Simulation summary

## VRu₂Ir [P1]
r²SCAN results
imaginary dielectric function ε2 (interband only) at 0.5 eV: 117
imaginary dielectric function ε2 (interband only) at 0.75 eV: 92
imaginary dielectric function ε2 (interband only) at 1 eV: 74
imaginary dielectric function ε2 (interband only) at 1.25 eV: 59
imaginary dielectric function ε2 (interband only) at 1.5 eV: 52
imaginary dielectric function ε2 (interband only) at 2 eV: 48

## La₂IrAgAl [P2₁/m]
r²SCAN results
imaginary dielectric function ε2 (interband only) at 3 eV: 13
imaginary dielectric function ε2 (interband only) at 5 eV: 7.0

## LaMgZn₂Ga₂ [P3̄m1]
r²SCAN results
imaginary dielectric function ε2 (interband only) at 0.5 eV: 39
imaginary dielectric function ε2 (interband only) at 0.75 eV: 21
imaginary dielectric function ε2 (interband only) at 1 eV: 21
imaginary dielectric function ε2 (interband only) at 1.25 eV: 32
imaginary dielectric function ε2 (interband only) at 1.5 eV: 28
imaginary dielectric function ε2 (interband only) at 2 eV: 28

## Sn₅SbTe₄ [I4/m]
r2SCAN+rVV10 results
imaginary dielectric function ε2 (interband only) at 0.5 eV: 27
imaginary dielectric function ε2 (interband only) at 0.75 eV: 12
imaginary dielectric function ε2 (interband only) at 1 eV: 22
imaginary dielectric function ε2 (interband only) at 1.25 eV: 50
imaginary dielectric function ε2 (interband only) at 1.5 eV: 92
imaginary dielectric function ε2 (interband only) at 2 eV: 34

## Mg₄In₃Sn₂ [P1̄]
r²SCAN results
imaginary dielectric function ε2 (interband only) at 3 eV: 8.0
imaginary dielectric function ε2 (interband only) at 5 eV: 1.6

## SrPd3 [R-3m]
r²SCAN results
imaginary dielectric function ε2 (interband only) at 0.5 eV: 47
imaginary dielectric function ε2 (interband only) at 0.75 eV: 34
imaginary dielectric function ε2 (interband only) at 1 eV: 41
imaginary dielectric function ε2 (interband only) at 1.25 eV: 32
imaginary dielectric function ε2 (interband only) at 1.5 eV: 25
imaginary dielectric function ε2 (interband only) at 2 eV: 19

## NbCo₈ [I4/mmm]
r²SCAN results
imaginary dielectric function ε2 (interband only) at 3 eV: 22
imaginary dielectric function ε2 (interband only) at 5 eV: 6.8

## Pt₃InB [R3̄m]
r²SCAN results
imaginary dielectric function ε2 (interband only) at 3 eV: 14
imaginary dielectric function ε2 (interband only) at 5 eV: 6.4

## Cu₇Sn [Fm3̄m]
r²SCAN results
imaginary dielectric function ε2 (interband only) at 0.5 eV: 117
imaginary dielectric function ε2 (interband only) at 0.75 eV: 73
imaginary dielectric function ε2 (interband only) at 1 eV: 37
imaginary dielectric function ε2 (interband only) at 1.25 eV: 16
imaginary dielectric function ε2 (interband only) at 1.5 eV: 10
imaginary dielectric function ε2 (interband only) at 2 eV: 8.6

## LaZnAs₂ [P4/nmm]
r²SCAN results
imaginary dielectric function ε2 (interband only) at 3 eV: 15
imaginary dielectric function ε2 (interband only) at 5 eV: 9.6

## PbTaSe₂ [P6̄m2]
r²SCAN results
imaginary dielectric function ε2 (interband only) at 0.5 eV: 16
imaginary dielectric function ε2 (interband only) at 0.75 eV: 18
imaginary dielectric function ε2 (interband only) at 1 eV: 21
imaginary dielectric function ε2 (interband only) at 1.25 eV: 14
imaginary dielectric function ε2 (interband only) at 1.5 eV: 10
imaginary dielectric function ε2 (interband only) at 2 eV: 11

## CaMg₄Ag [Pmma]
r²SCAN results
imaginary dielectric function ε2 (interband only) at 0.5 eV: 102
imaginary dielectric function ε2 (interband only) at 0.75 eV: 44
imaginary dielectric function ε2 (interband only) at 1 eV: 26
imaginary dielectric function ε2 (interband only) at 1.25 eV: 24
imaginary dielectric function ε2 (interband only) at 1.5 eV: 26
imaginary dielectric function ε2 (interband only) at 2 eV: 15

## Ba₃Pd₂Sn₄ [C2/m]
r²SCAN results
imaginary dielectric function ε2 (interband only) at 0.5 eV: 37
imaginary dielectric function ε2 (interband only) at 0.75 eV: 19
imaginary dielectric function ε2 (interband only) at 1 eV: 13
imaginary dielectric function ε2 (interband only) at 1.25 eV: 15
imaginary dielectric function ε2 (interband only) at 1.5 eV: 15
imaginary dielectric function ε2 (interband only) at 2 eV: 8.7

## La₂MgIrO₆ [R3̄]
r²SCAN results
imaginary dielectric function ε2 (interband only) at 0.5 eV: 10
imaginary dielectric function ε2 (interband only) at 0.75 eV: 2.4
imaginary dielectric function ε2 (interband only) at 1 eV: 0.29
imaginary dielectric function ε2 (interband only) at 1.25 eV: 0.01
imaginary dielectric function ε2 (interband only) at 1.5 eV: 0.00
imaginary dielectric function ε2 (interband only) at 2 eV: 0.02

## LaZr₄N₆ [Cmcm]
r²SCAN results
imaginary dielectric function ε2 (interband only) at 3 eV: 4.3
imaginary dielectric function ε2 (interband only) at 5 eV: 8.6

## Au₅Al₂ [C2/c]
r²SCAN results
imaginary dielectric function ε2 (interband only) at 0.5 eV: 107
imaginary dielectric function ε2 (interband only) at 0.75 eV: 76
imaginary dielectric function ε2 (interband only) at 1 eV: 51
imaginary dielectric function ε2 (interband only) at 1.25 eV: 38
imaginary dielectric function ε2 (interband only) at 1.5 eV: 25
imaginary dielectric function ε2 (interband only) at 2 eV: 15

## Y₂RhAs₂ [P6₃/mmc]
r²SCAN results
imaginary dielectric function ε2 (interband only) at 0.5 eV: 23
imaginary dielectric function ε2 (interband only) at 0.75 eV: 22
imaginary dielectric function ε2 (interband only) at 1 eV: 26
imaginary dielectric function ε2 (interband only) at 1.25 eV: 19
imaginary dielectric function ε2 (interband only) at 1.5 eV: 17
imaginary dielectric function ε2 (interband only) at 2 eV: 8.6

## Y2AlSn2 [Immm]
r²SCAN results
imaginary dielectric function ε2 (interband only) at 0.5 eV: 28
imaginary dielectric function ε2 (interband only) at 0.75 eV: 20
imaginary dielectric function ε2 (interband only) at 1 eV: 20
imaginary dielectric function ε2 (interband only) at 1.25 eV: 20
imaginary dielectric function ε2 (interband only) at 1.5 eV: 19
imaginary dielectric function ε2 (interband only) at 2 eV: 15

## In₇Sb [Fm3̄m]
r²SCAN results
imaginary dielectric function ε2 (interband only) at 3 eV: 7.4
imaginary dielectric function ε2 (interband only) at 5 eV: 1.3

## Pu₅Ir₃ [I4/mcm]
r²SCAN results
imaginary dielectric function ε2 (interband only) at 0.5 eV: 76
imaginary dielectric function ε2 (interband only) at 0.75 eV: 59
imaginary dielectric function ε2 (interband only) at 1 eV: 53
imaginary dielectric function ε2 (interband only) at 1.25 eV: 42
imaginary dielectric function ε2 (interband only) at 1.5 eV: 36
imaginary dielectric function ε2 (interband only) at 2 eV: 27

## TiRh₂Zn [P4/mmm]
r²SCAN results
imaginary dielectric function ε2 (interband only) at 3 eV: 24
imaginary dielectric function ε2 (interband only) at 5 eV: 12

## Gd₂Ir₂Cu [Immm]
r²SCAN results
imaginary dielectric function ε2 (interband only) at 3 eV: 16
imaginary dielectric function ε2 (interband only) at 5 eV: 7.8